Simulation summary

Task: estimate the GW (G0W0 from r2SCAN) result for HfZrSnS6 (Cm).
Answer: theoretical band gap 1.7 eV

Task: estimate the r2SCAN+rVV10 result for trigonal CaI2(0001) deposited on trigonal BaMg2P2(0001), coincidence cell 2.
Answer: work of separation W_sep 0.215 J/m², minimum interfacial distance 3.31 angstrom and dipole potential step across the interface -0.326 eV

Task: estimate the HSE06+D3 result for monoclinic C4O2S4 (P21/c, no. 14) (at 0.5 GPa).
Answer: theoretical min. direct gap 3.561 eV and direction-averaged hole mass m_h (harmonic mean) 3.599 m_e

Task: estimate the HSE06 + SOC result for holes in rock-salt GeSe (Fm-3m).
Answer: thermopower at 900 K for a doping level of 1e+18 cm⁻³ 73 uV/K, thermopower at 900 K for a doping level of 1e+19 cm⁻³ 151 uV/K and thermopower at 900 K for a doping level of 1e+20 cm⁻³ 145 uV/K

Q: What does revTPSS give for rhombohedral InAl3As2Sb2 (R3m, no. 160) (at 1.5 GPa)?
A: The theoretical band gap is 0.7 eV.

Q: What does r2SCAN + SOC give for orthorhombic BaPtO2 (Cmcm, no. 63) (remark: The undoped crystal's own electrons and holes change the coefficient by 10 μV/K or more up to 10¹⁸ per cm³ at 900 K, and the second set's often at heavier doping and lower temperature too. Those values hang on the gap, and on giving electrons and holes the same relaxation time. r2SCAN usually makes a gap too narrow. HSE06 gives these bands a gap of 1.85 eV)?
A: The electrical conductivity per relaxation time σ/τ of the undoped material at 600 K is 0.00049 ×10¹⁸ per Ω m s and the electrical conductivity per relaxation time σ/τ of the undoped material at 900 K is 0.024 ×10¹⁸ per Ω m s.

Q: What does r²SCAN give for LN-type zinc tin trioxide?
A: The α_V/3 at 1000 K is 9.2 ×10⁻⁶ K⁻¹ and the α_V/3 at 1300 K is 9.3 ×10⁻⁶ K⁻¹.

Task: estimate the r²SCAN result for orthorhombic LaCuSi2 (Cmcm, no. 63).
Answer: electron occupation of the 5d subshell per lanthanum atom 2.3, occupied La 5d band center relative to the Fermi level -2.91 eV, electron occupation of the 4f subshell per lanthanum atom 0.2, occupied La 4f band center relative to the Fermi level -2.04 eV, electron occupation of the 3d subshell per copper atom 9.6 and occupied Cu 3d band center relative to the Fermi level -4.04 eV

Task: estimate the TASK result for the (110) facet of tetragonal La2PdGa (P4/mmm, no. 123) (12.9 Å film).
Answer: electronic density of states near the Fermi level (within about 0.2 eV) 0.622 states/eV per atom

Task: estimate the r2SCAN+rVV10 result for monoclinic BaGa2ZrCl8 (P2/m, no. 10).
Answer: average electron effective mass 3.90 m_e

Q: What does r²SCAN give for orthorhombic ZnSnP14 (Pnma, no. 62)?
A: The valence-band separation E_v1 − E_v2 is 0.00 eV.

Task: estimate the LDA result for a freestanding sheet of monoclinic B2NAs (C2, no. 5) (1 layer).
Answer: surface EA 4.2 eV

Task: estimate the r2SCAN+rVV10 result for C16H20CuMo6N6O22 (P-1).
Answer: G 15.4 GPa, E-modulus 39.7 GPa, lateral contraction ratio ν 0.29, mass density 2.94 g/cm3, bulk modulus 25.1 GPa and universal anisotropy index (5G_V/G_R + K_V/K_R − 6) 2.9

Q: What does r2SCAN+rVV10 give for trigonal RhSeF (P3m1, no. 156)?
A: The one-dimensional rms displacement of Rh atoms at 298 K is 0.084 angstrom, the one-dimensional rms displacement of Se atoms at 298 K is 0.087 angstrom and the one-dimensional rms displacement of F atoms at 298 K is 0.113 angstrom.

Task: estimate the r2SCAN with HSE06 band edges result for Cl(O) in beta-tellurium(VI) oxide (in equilibrium with the phases into which the crystal would decompose) (remark: further charges may be stable).
Answer: formation energy (E_F = E_g/2) 2.53 eV

Q: What does r2SCAN+rVV10 give for C4H4O4N4 (Pna21)?
A: The mass density is 1.80 g/cm3, the energy above the convex hull of competing phases is 618 meV atom⁻¹ and the E_coh per atom is 4.52 eV/atom.

Task: estimate the r²SCAN result for VRhPtZn (P4mm).
Answer: G 98.8 GPa, E-modulus 256 GPa, lateral contraction ratio ν 0.30, mass density 12.4 g/cm3, bulk modulus 209 GPa and universal anisotropy index (5G_V/G_R + K_V/K_R − 6) 0.48

Task: estimate the GGA-PBEsol result for trigonal RbZnInBr6 (P312, no. 149).
Answer: low-frequency dielectric constant 8

Q: What does r2SCAN with HSE06 band edges give for O on N's site in Mg2NbN3 (C2/c) (site 4e at 0 0.1 0.25) (remark: further charges may be stable)?
A: The E(+1/0) - E_VBM is 2.29 eV and the E_CBM - E(+1/0) is 0.02 eV.

Q: What does r²SCAN give for Y5Si2As2 (Cmce)?
A: The product of resistivity and electron mean free path along the least favourable axis is 41.8 ×10⁻¹⁶ Ω m².

Task: estimate the HSE result for Al(Zn) in orthorhombic Cd3ZnO4 (Pmn21, no. 31) (remark: further charges may be stable).
Answer: E(+1/0) - E_VBM 1.29 eV and E_CBM - E(+1/0) 0.01 eV

Q: What does SCAN give for cubic Ru2TiSi (Fm-3m, no. 225)?
A: The formation energy per atom is -1.0 eV/atom.

Task: estimate the r2SCAN+U result for K3NiPd3O8 (C2/m).
Answer: electron effective mass along b 1.7 m_e, effective mass of electrons at an angle of 8° to the crystallographic c axis 2.8 m_e and conduction-band effective mass 8° off the bc-plane normal 13 m_e

Task: estimate the r2SCAN+rVV10 result for ZnFeAuSe3 (P222).
Answer: total magnetic moment per atom 0.0 μB per atom

Q: What does r2SCAN with HSE06 band edges give for La on Sr's site in Sr2RhSbO6 (P21/c) (in the growth that favours it most)?
A: The formation energy (E_F = E_g/2) is -0.06 eV.

Task: estimate the r²SCAN result for orthorhombic Ru3Al2Si (Cmmm, no. 65).
Answer: unit-cell edge length a 4.186 angstrom, b-axis length 12.52 angstrom, lattice constant c 2.952 angstrom, mass density 8.273 g/cm3, average nearest-neighbour interatomic distance 2.525 angstrom and shortest Si nearest-neighbour distance 2.487 angstrom

Task: estimate the r²SCAN result for orthorhombic RbCuSb2Se4·H2O (Pnma, no. 62).
Answer: theoretical lowest direct bandgap 0.42 eV and theoretical E_gap with SO coupling 0.38 eV

Task: estimate the r2SCAN + SOC result for holes in BaMg2P2 (P-3m1).
Answer: thermopower at room temperature for a doping level of 1e+18 cm⁻³ 563 uV/K, thermopower at room temperature for a doping level of 1e+19 cm⁻³ 367 uV/K, thermopower at room temperature for a doping level of 1e+20 cm⁻³ 191 uV/K and thermopower at room temperature for a doping level of 1e+21 cm⁻³ 66 uV/K

Task: estimate the HSE06 + SOC result for holes in the valence band of orthorhombic strontium titanium oxide (SrTiO3) (Imma, no. 74).
Answer: (S²σ/τ)_max at room temperature 36 ×10¹⁰ W/(m K² s), (S²σ/τ)_max at T = 600 K 70 ×10¹⁰ W/(m K² s) and (S²σ/τ)_max at T = 900 K 92 ×10¹⁰ W/(m K² s)

Task: estimate the r²SCAN result for orthorhombic V3Mn4Ga (Pmmm, no. 47).
Answer: G 76.9 GPa, E-modulus 181 GPa, lateral contraction ratio ν 0.17, mass density 6.76 g/cm3, bulk modulus 92.5 GPa and universal anisotropy index (5G_V/G_R + K_V/K_R − 6) 0.60

Task: estimate the r²SCAN result for rhombohedral calcium zirconium oxide (CaZrO3) (R-3, no. 148).
Answer: rms displacement of Ca along c at 298 K 0.079 angstrom, rms displacement of Ca perpendicular to c at 298 K 0.079 angstrom, rms displacement of Zr along c at 298 K 0.069 angstrom, rms displacement of Zr perpendicular to c at 298 K 0.061 angstrom, rms displacement of O along c at 298 K 0.083 angstrom and rms displacement of O perpendicular to c at 298 K 0.080 angstrom

Task: estimate the r2SCAN+U result for cubic Mn3B7O13I boracite.
Answer: theoretical band gap 4.4 eV